Computed values

Task: estimate the DFT (r2SCAN) result for ZnGa4Al4 in I4/mmm.
Answer: ε′(633 nm) -60 and imaginary permittivity ε″ at 633 nm 24

Q: What does DFT (r2SCAN) give for Co2 Fe2 Ge1 in R-3m, #166?
A: The V/N is 12 Å³ per atom.

Q: What does r²SCAN+rVV10 give for F5 Mn1 in P2_1, #4?
A: The Mn–F nearest-neighbor distance is 1.68 Å.

Q: What does r²SCAN+rVV10 give for cubic titanium carbide (100) grown on δ-NbN(100)?
A: The work of separation per unit area is 4.15 J m⁻², the smallest cross-interface atomic separation is 2.16 Å and the contact potential difference is 1.28 eV.

Task: estimate the hybrid DFT (HSE06) result for the titanium–vacancy pair moving on the gallium sublattice in β-Ga2O3 (-2 charge state).
Answer: migration barrier Em in the [0 1 0] direction 2.56 eV and energy at the top of the highest solute-atom jump 2.56 eV

Task: estimate the DFT (r2SCAN) result for CuPS3 in P42/mnm.
Answer: rms atomic displacement of copper per Cartesian direction at 0 K 0.055 Å, rms atomic displacement of phosphorus per Cartesian direction at 0 K 0.049 Å and rms atomic displacement of sulfur per Cartesian direction at 0 K 0.056 Å

Task: estimate the DFT (r2SCAN) result for Hf1 Nb1 Rh6 in P-6m2, #187.
Answer: ⟨V_Bader⟩(Hf) 11.6 Å^3, ⟨V_Bader⟩(Nb) 12.2 Å^3 and ⟨V_Bader⟩(Rh) 15.7 Å^3

Q: What does hybrid DFT (HSE06) give for RbRuO2 in C2/c (at 1.5 GPa)?
A: The highest spin moment of any atom is 0.691 μB.

Q: What does DFT (r2SCAN) give for Ba4 Ga6 O12 S1 in I-43m, #217?
A: The E_form is -2.4 eV per atom.

Q: What does DFT (r2SCAN) give for O4 Sn1 Ti1 in Cmm2, #35?
A: The high-frequency dielectric constant is 5.06, the wavenumber of the lowest optical phonon at the Γ point is 133 cm-1 and the frequency of the highest optical mode at the Γ point (LO–TO splitting included) is 804 cm-1.

Task: estimate the r²SCAN+rVV10 result for C9H11NO5S in P2_1, #4.
Answer: magnitude of the S quadrupole coupling constant 3.65 MHz and highest nuclear quadrupole resonance frequency of sulfur 1.94 MHz

Q: What does PBEsol0+SOC give for Al4 Ge1 Hf1 O10 in Amm2, #38 (at 2.5 GPa)?
A: The calculated smallest direct gap is 6.849 eV.

Task: estimate the DFT (r2SCAN) result for Hf1 Ru1 Si1 in P-62m, #189.
Answer: electric field gradient Vzz at Hf -6.66 ×10²¹ V/m², asymmetry parameter of the electric field gradient at Hf 0.28, magnitude of the Hf quadrupole coupling constant 542 MHz, highest nuclear quadrupole resonance frequency of hafnium 115 MHz, electric field gradient Vzz at Ru 3.47 ×10²¹ V/m² and asymmetry parameter of the electric field gradient at Ru 0.19

Q: What does r²SCAN+rVV10 give for cubic strontium telluride (100) grown on cubic SiGe(110)?
A: The work of separation per unit area is 0.505 J m⁻², the smallest cross-interface atomic separation is 2.67 Å and the dipole potential step across the interface is -1.40 eV.

Task: estimate the PET-MAD-S 1.6 (machine-learned potential) result for Cd2 S1 Se4 Te1 Zn4 in P1, #1 (remark: without LO-TO splitting).
Answer: highest phonon wavenumber at q = 0 (without LO–TO splitting) 296 cm-1

Q: What does DFT (r2SCAN) give for Cr3Te4 in C2/m?
A: The E_form is -0.5 eV per atom.

Task: estimate the r²SCAN+rVV10 result for amorphous Ge25Sb16Se59 (remark: a learned potential made the glass).
Answer: ε∞ 9.03 and relative permittivity εr (static) 18.3

Task: estimate the r²SCAN with HSE06 band edges result for a silicon dopant on an arsenic site in As2 Zn1 in P2_1/c, #14 (site 4e at 0.39 0.58 0.72, in the growth that favours it most).
Answer: formation energy with the Fermi level at midgap 0.97 eV

Q: What does DFT-PBEsol give for Co2 Ga3 Mg2 in C2/m, #12?
A: The E_form is -0.2 eV per atom.

Task: estimate the DFT (r2SCAN) result for As2 La1 Pd2 Sr1 in P-3m1, #164.
Answer: bare plasma frequency ωpl 3.55 eV, rms electron group velocity at EF 6.82 ×10⁵ m/s, λ × ρ0 27.2 ×10⁻¹⁶ Ω m², minimum plasma energy ħω_p 0.54 eV, maximum plasma frequency 4.33 eV and resistivity–mean free path product along the best axis 18.3 ×10⁻¹⁶ Ω m²

Task: estimate the r²SCAN with HSE06 band edges result for interstitial oxygen in M-type LuTaO4 in C2/c, #15 (remark: further charges may be stable).
Answer: zero-phonon line for electron capture in charge state 0 2.88 eV and classical ΔEb for nonradiative electron capture at charge 0 0.00 eV

Q: What does r²SCAN+rVV10 with HSE06 band edges give for an interstitial hydrogen atom in Ge3 Se2 Te1 in P3m1, #156 (in the growth that favours it most)?
A: The formation energy in the +1 charge state with the Fermi level at the valence band maximum is 1.19 eV, the formation energy in the 0 charge state with the Fermi level at the valence band maximum is 1.78 eV and the formation energy in the -1 charge state with the Fermi level at the valence band maximum is 1.95 eV.

Q: What does DFT (r2SCAN) give for B2 Ti2 W1 in P4/mbm, #127?
A: The B0 is 240 GPa.

Q: What does r²SCAN+rVV10 give for Ag3 Al1 Te4 in I-42m, #121?
A: The average imaginary part of the interband relative permittivity (800–2500 nm) is 14.

Task: estimate the DFT (LDA) result for B3 C1 Mo6 in Amm2, #38 (-1.5% biaxial strain in the (001) plane).
Answer: V/N 11 Å³ per atom

Task: estimate the DFT (r2SCAN) result for B2 C6 Ca1 in Fmm2, #42.
Answer: average on-site force constant of Ca 90 N/m, average on-site force constant of B 562 N/m and average on-site force constant of C 596 N/m

Q: What does RPBE give for the (102) face of Co1 Pd1 Pt2 in P4/mmm, #123?
A: The DFT-RPBE adsorption energy Ead of molecularly adsorbed O2 is -0.58 eV.

Q: What does DFT (r2SCAN) give for Nb3 Tc2 in P4/mmm, #123?
A: The B0 is 233 GPa.

Q: What does r²SCAN+DMFT at 600 K with a fixed double counting give for Fe1 Ga1 Rh2 in Fm-3m, #225 (double counting: fixed, bands: r2scan, kelvin: 600)?
A: The proportion of states on the magnetic ions at the poorer edge of the DMFT band gap, defined as 0 if the gap is absent or set by a broad band is 0.00 %.

Task: estimate the DFT (r2SCAN) result for B2 Ru1 W2 in Immm, #71.
Answer: N(EF) with SOC 0.36 per eV per atom and cohesion energy calculated with SO coupling 7.03 eV per atom

Q: What does HSEsol give for the (110) face of Rh2 Sc1 Zr1 in Fm-3m, #225 (6.8 Å film)?
A: The DOS near EF (about ±0.2 eV) is 0.590 states/eV per atom.

Task: estimate the r²SCAN+rVV10 shifted to the HSE06 gap result for As2 Pt1 S6 Tl2 in P-3, #147.
Answer: RI (long-wavelength limit) 3.05, high-frequency dielectric constant 9.29, 589 nm refractive index 4.04, long-wavelength birefringence 0.070, birefringence at 589 nm 0.521 and photon energy at which the direct absorption coefficient reaches 1 μm⁻¹ 1.95 eV